Computed values

With PET-OMat-S (machine-learned potential), we obtain for H4CoNBr3 (space group P63) a cell volume V (18 atoms) of 302.3 Å³.
With r2SCAN+U, we obtain for MnUO4 (manganese monouranate) (space group R-3m, no. 166) a cell volume V (hexagonal axes, Z = 3) of 214.4 Å³.
Calculations on Rb2HfS3 (space group Cmc2_1, no. 36) with GGA-PBE yield a cell volume V of 761.0 Å³, a number of formula units Z of 4 and a volume per atom of 31.71 Å³.
Calculations on CuZr (space group Pm-3m, no. 221) with revPBE yield a cell volume V of 35.45 Å³, a number of formula units Z of 1 and a volume per atom of 17.73 Å³.
With r2SCAN+rVV10, we obtain for Na3CdBiO (space group Cmcm, no. 63) a cell volume V (Z = 4) of 520.3 Å³.
With PET-OMat-S (machine-learned potential), we obtain for MoSi3C4 (space group P3m1, no. 156) a cell volume V of 88.43 Å³, a number of atoms in the cell of 8 and a volume per atom of 11.05 Å³.
With r²SCAN, we obtain for KSrZr2F11 (space group Immm) a cell volume V (Z = 2) of 483.3 Å³.
With PET-MAD-S 1.6 (machine-learned potential), we obtain for ordered PbZr0.5Ti0.5O3 (space group I4mm, no. 107) a cell volume V of 271.0 Å³ and a number of atoms in the cell of 20.